Calculated properties

## ZnFe4B4 (space group Immm, No. 71)
PBEsol, quasi-harmonic to first order, at constant pressure, with the electrons' part, if any results
isobaric heat capacity Cp at 300 K (PBEsol): 172.8 J/(mol K)

## Ti3Ca2O8 (space group C2/m, No. 12), temperature: 300
PET-MAD, anharmonic (SCPH), at 300 K, on a structure that the potential relaxed and DFT didn't results
mean atomic volume at 300 K by SCPH with a machine-learned force field (MLFF): 12.42 Å3/atom
S_vib (300 K, SCPH, MLIP): 220 J/(mol K)